Calculated properties

Compound & Space group & Method & Bulk modulus [GPa] \\
\hline
GdTi4Fe5 & P4/mmm & r2SCAN meta-GGA & 96 \\
NiIn2S4 & Imma & r2SCAN meta-GGA & 82 \\
Fe2Rh4InGa & P4/mmm & r2SCAN meta-GGA & 203 \\
AgGaSnSe4 & I-4 & r2SCAN+rVV10 & 34 \\
V4GaAlN2 & P-6m2 & r2SCAN meta-GGA & 162 \\
PbFeIO6 & P312 & r2SCAN meta-GGA & 100 \\
Zr2B & R-3m & r2SCAN meta-GGA & 125 \\
Ba5SrTiO8 & Immm & SevenNet-l3i5+D3(BJ) (machine-learned potential) & 76 \\
BaYMn4P4 & P4/mmm & r2SCAN meta-GGA & 62 \\
Ga2Al2PSb3 & Amm2 & DFT (PBEsol) & 58 \\
Bi2Ta3Te5 & I-43m & r2SCAN+rVV10 & 102 \\
Ta6VAl & Pm-3 & r2SCAN meta-GGA & 186 \\
Ba4CaF10 & I4/m & r2SCAN meta-GGA & 65 \\
Y4PtZn & F-43m & r2SCAN meta-GGA & 62 \\
B2 ScRu & Pm-3m & r2SCAN meta-GGA & 152 \\
HfMn4Si3 & Cmcm & r2SCAN meta-GGA & 133 \\
Ag3SbTe3 & R3c & PET-OMAD-S (machine-learned potential) & 37 \\
MgPt2 & I41/amd & r2SCAN meta-GGA & 180 \\
ordered PtTe0.5Se1.5 & C2/m & r2SCAN+rVV10 & 37 \\
NiTi2O5 & Cmcm & r2SCAN meta-GGA & 187 \\
Ta2FeB2 & P4/mbm & r2SCAN meta-GGA & 272 \\
C12H16Cl4N2O6Pd & P-1 & r2SCAN+rVV10 & 19 \\
Ba2SrBi2 & Ibam & r2SCAN+rVV10 & 25 \\
BaMgSF2 & P4mm & DFT (PBEsol) & 59 \\